Computed values

cubic Laves phase CePt₂ was studied in SCAN, where its Ce spin moment equals 0.89 Bohr magnetons.
CeNi₂Al₃ (No. 191) was studied in BEEF-vdW, where its Ce spin moment equals 0.00 Bohr magnetons.